Simulation summary

KHgF3(110) (Pm-3m) on an Ag2SO4(011) (Fddd) substrate; r2SCAN+rVV10; interface separation energy 0.60 J/m2; shortest distance across the interface 2.21 Å; dipole potential step across the interface 0.05 eV
a-Ta2O5, Cl interstitial defect, mean over sites, Fermi level at the valence band's top, against Cl2 molecules; r²SCAN (remark: the same calculation in HSE06 failed its lab check; a learned potential made the glass); formation energy of the defect with charge +1 -0.53 eV; formation energy of the defect with charge 0 1.15 eV; formation energy of the defect with charge -1 1.96 eV
Na2CdGeS4 (I-4); r2SCAN+rVV10; in-plane (ab) hole effective mass 1.6 m0; mh* (∥ c) 0.91 m0
Na2HfSeO6 (R-3); GGA-PBEsol; lowest Γ-point phonon frequency excluding acoustic modes (imaginary reported as negative) 78.93 1/cm; mean electronic dielectric constant ε∞ 4.418; orientationally averaged refractive index in the long-wavelength limit 2.102; birefringence (ne − no) 0.010
ZrFe2Co2Si2 (Pnnm), double counting: fixed, bands: r2scan, kelvin: 600; r2SCAN+DMFT at 600 K with a fixed double counting; magnetic-ion contribution to the states at the poorer edge of the DMFT gap (0 if there is no gap or a wide band sets it) 0.00 %
FePt2Mn (Cmmm); HSE12s; density of electronic states g(E) within roughly 0.4 eV on either side of the Fermi level 0.241 states/eV per atom; near-EF spin polarization -24.44 %; largest single-site spin moment (m_max) 4.480 μ_B
La2AuGa (P4/mmm); r²SCAN; lanthanum 5d density of states at the Fermi energy per eV per lanthanum atom 0.97; lanthanum 4f density of states at the Fermi energy per eV per lanthanum atom 0.11; gold 5d density of states at the Fermi energy per eV per gold atom 0.11; gallium 4s density of states at the Fermi energy per eV per gallium atom 0.039; gallium 4p density of states at the Fermi energy per eV per gallium atom 0.53
AgCuGa2Se4 (I-4), substitutional Sr impurity at the Ag site; DD-RSH-CAM; transition level ε(+1/0) measured from the VBM 1.81 eV; transition level ε(+1/0) measured down from the CBM 0.01 eV